DFT results

r2SCAN predicts that Sc2Si (scandium silicide) in P4/mbm has a volume of 21.5 Å³/atom.